monoclinic Mg2HgO3 (space group C2/m) by CAM-B3LYP+SOC -> highest Γ-point phonon frequency of the simulation cell 737.0 cm⁻¹
Cs2LaPuO6 (space group Fm-3m) by HSE06 -> computed E_g (direct) 3.06 eV
tetragonal Mg4AgCu (100) (space group I422), 16.2 Å thick layer by HISS (remark: doubtful: it includes the strain energy of another functional's geometry) -> surface energy 1.00 J/m2
monoclinic Na3LiTc2O6 (space group C2/m) by r²SCAN shifted to the HSE06 gap -> zero-frequency electronic refractive index 2.08, high-frequency dielectric constant 4.31, refractive index at 589 nm 2.15, static electronic birefringence 0.202, birefringence at a wavelength of 589 nm 0.249, Abbe number 17